[PET-MAD-S 1.6+D3(BJ) (machine-learned potential)] W2S3Se (space group Pm), sheet, 2 layers: cleaving energy = 0.5 J m-2
[rev-vdW-DF2] rhombohedral ordered InTe0.5Se0.5 (space group #160), 2D sheet, 1-layer: cleaving energy = 0.3 J m-2
[rVV10] monoclinic Mo3W2S3Se7 (space group #8), 2D sheet, 1-layer: cleaving energy = 0.5 J m-2
[PBE+D3(BJ)] tetragonal gold(I) iodide (space group #138), 2D sheet, 3 layers thick: cleaving energy = 0.3 J m-2
[PBE+D3(BJ)] monoclinic indium monosulfide (space group #12), 2D sheet, 1-layer: cleaving energy = 0.5 J m-2
[PBE+D3(BJ)] monoclinic MoSeTe (space group #6), 2D sheet, 2 layers thick: cleaving energy = 0.6 J m-2
[PBE+D3(BJ)] orthorhombic BiSbSe2I2 (space group #26), 2D sheet, 2 layers thick: cleaving energy = 0.6 J m-2
[PBE+D3(BJ)] 2H-tin disulfide (space group #164), 2D sheet, 4 layers thick: cleaving energy = 0.3 J m-2
[rVV10] rhombohedral ordered Sn0.25Ge0.75I2 (space group #166), 2D sheet, 1-layer: cleaving energy = 0.3 J m-2
[SevenNet-0+D3(BJ) (machine-learned potential)] hexagonal bismuth tellurochloride (space group #186), 2D sheet, 3 layers thick: cleaving energy = 0.3 J m-2
[PBE+D3(BJ)] WMoS4 (space group Pm), sheet, 2 layers: cleaving energy = 0.6 J m-2
[r2SCAN+D3(BJ)] monoclinic ordered MoS0.5Se1.5 (space group #10), 2D sheet, 1-layer: cleaving energy = 0.4 J m-2
[PBE+D3(BJ)] monoclinic InAgCl4 (space group #12), 2D sheet, 1-layer: cleaving energy = 0.2 J m-2
[PBE+D3(BJ)] orthorhombic Sn5MgO6 (space group #25), 2D sheet, 1-layer: cleaving energy = 0.5 J m-2
[LDA] 3R-tantalum disulfide, 2D sheet, 1-layer: cleaving energy = 0.3 J m-2
[rVV10] C (space group Fmmm), sheet, 5 layers (remark: doubtful): cleaving energy = 0.5 J m-2